r2SCAN+rVV10 gives orthorhombic RbPaF6 in Cmme a density of 4.85 g/cc, a decomposition energy ΔE_d (compound minus competing phases) of 84 meV/atom and a cohesive energy (E_coh) of 5.42 eV atom⁻¹. r2SCAN+U gives tetragonal MnGeO4 in I4_1md a density of 5.70 g/cc and a decomposition energy ΔE_d (compound minus competing phases) of 1 meV/atom.